First-principles data

| compound | symmetry | functional | coefficient of direct absorption for 589 nm light [per μm] | photovoltaic efficiency limit of a 0.5 μm film from direct optical transitions [%] |
|---|---|---|---|---|
| GaCoTaLi | F-43m, cubic | r²SCAN shifted to the HSE06 gap | 7.1 | 16.5 |
| Ca4As2Se | Fd-3m, cubic | r²SCAN+rVV10 shifted to the HSE06 gap | 0.097 | 7.0 |
| Rh2MgSe4 | Fd-3m, cubic | r²SCAN shifted to the HSE06 gap | 9.8 | 22.7 |
| Fr2ZrI6 | Fm-3m | r²SCAN+rVV10 shifted to the HSE06 gap | 0.00 | 7.1 |
| AlIrFeZr | F-43m, cubic | r²SCAN shifted to the HSE06 gap | 30 | 29.3 |
| Cu12Ba4Rb6Se13 | Im-3, cubic | r²SCAN+rVV10 shifted to the HSE06 gap | 4.0 | 26.0 |
| CuBi5S8 | F-43m, cubic | r²SCAN shifted to the HSE06 gap with spin–orbit coupling | 33 | 26.0 |
| LaCa3As3 | P2_13, cubic | r²SCAN+rVV10 shifted to the HSE06 gap | 8.7 | 28.2 |
| BeCoFeV | F-43m, cubic | r²SCAN shifted to the HSE06 gap | 47 | 33.2 |
| silver chromate (Ag2CrO4) | Fd-3m, cubic | r²SCAN shifted to the HSE06 gap | 0.00 | 12.6 |
| CrIn2LiCl6 | Fm-3m, cubic | r²SCAN+U shifted to the HSE06 gap | 0.00 | 1.9 |